[DFT-r2SCAN] AlGe (P-1): unit cell volume (Z = 2) = 84.65 Å³, volume per atom = 21.16 Å³
[DFT-r2SCAN] beta-magnesium sulfate: volume of the unit cell = 272.9 Å³, number of formula units Z = 4
[DFT (LDA)] β-cesium chloride: unit-cell volume (Z = 4) = 304.4 Å³
[GFN1-xTB (tight binding)] Be2TeSe (Cm): unit cell volume = 462.0 Å³, number of formula units Z = 6, volume per atom = 19.25 Å³
[DFT-r2SCAN] Y2Ni3AgSn4 (P-4m2): volume of the conventional unit cell (10 atoms) = 199.9 Å³, volume per atom = 19.99 Å³
[DFT-PBE] RhPt2 (Pnma): unit cell volume = 181.4 Å³, number of atoms in the cell = 12
[DFT-PBE] tetragonal strontium titanate (I4/mcm): volume of the unit cell (20 atoms) = 244.4 Å³
[SevenNet-0+D3(BJ) (machine-learned potential)] GaAl2As3 (P3m1): cell volume (6 atoms) = 136.8 Å³
[DFT-HSE06] HfTiNbGe (P4mm): unit cell volume = 70.87 Å³, number of atoms in the cell = 4
[DFT-r2SCAN] AcMn2Ge2 (I4/mmm): cell volume V (10 atoms) = 210.2 Å³, volume per atom = 21.02 Å³
[DFT-r2SCAN] BaCrPu2N4 (Cmcm): volume of the unit cell = 507.8 Å³, number of formula units Z = 4
[DFT-r2SCAN] Ca2Sr2SiGe (P-4m2): unit cell volume = 204.0 Å³, number of formula units Z = 1
[DFT-PBE] ZnWO4 (P2/c): unit cell volume (Z = 2) = 136.8 Å³
[MACE-MPA-0 (machine-learned potential)] Na4PtO4 (I4/m): unit cell volume = 249.4 Å³, number of formula units Z = 2
[DFT-r2SCAN] zincblende zinc telluride: volume of the unit cell (8 atoms) = 228.6 Å³
[DFT-r2SCAN] PbAlF5 (P21/m): unit cell volume = 181.2 Å³, number of formula units Z = 2
[PET-OMat-S (machine-learned potential)] Ga2NAs (P3m1): volume of the unit cell (Z = 1) = 69.34 Å³, volume per atom = 17.34 Å³
[PET-OMat-S (machine-learned potential)] Ca2PCl (R-3m): unit cell volume (hexagonal axes, 12 atoms) = 310.2 Å³
[DFT-r2SCAN] Co3RhSi2 (Pmn21): cell volume V = 138.7 Å³, number of atoms in the cell = 12
[DFT-PBEsol] CaNbNO2 (P4mm): unit cell volume (Z = 1) = 67.04 Å³, volume per atom = 13.41 Å³
[GFN1-xTB (tight binding)] In3P2As (P3m1): conventional cell volume = 162.2 Å³, number of formula units Z = 1
[r²SCAN+U] potassium hexafluorostannate (K2SnF6) (Fm-3m): conventional cell volume = 598.0 Å³, number of formula units Z = 4
[r²SCAN+rVV10] AgScP2Se6 (P-31c): volume of the conventional unit cell = 485.8 Å³, number of formula units Z = 2
[PET-OMat-S+D3(BJ) (machine-learned potential)] In2Al3B3N8 (Pm): unit cell volume = 154.6 Å³, number of formula units Z = 1
[DFT-r2SCAN] NaLaNiRhO6 (Cm): unit cell volume (Z = 2) = 227.0 Å³, volume per atom = 11.35 Å³
[vdW-DF-cx] Zn4C (Pm-3m): conventional cell volume (Z = 1) = 69.75 Å³
[DFT-PBE] YIn2Al2N5 (Cm): volume of the conventional unit cell (20 atoms) = 280.4 Å³
[DFT-r2SCAN] Ta3Ni3BP2 (P-6): volume of the conventional unit cell (9 atoms) = 110.1 Å³, volume per atom = 12.23 Å³
[DFT-HSE06] CdGeBi2 (I-42d): cell volume = 556.1 Å³, number of formula units Z = 4
[DFT-r2SCAN] RbLiCuP (P21/m): cell volume V (8 atoms) = 191.8 Å³, volume per atom = 23.98 Å³
[PET-OMAD-S+D3(BJ) (machine-learned potential)] In4Al3GaS3Se5 (Pm): volume of the conventional unit cell = 388.5 Å³, number of atoms in the cell = 16, volume per atom = 24.28 Å³
[DFT-r2SCAN] Sc3C2 (P-3m1): volume of the unit cell (Z = 1) = 83.23 Å³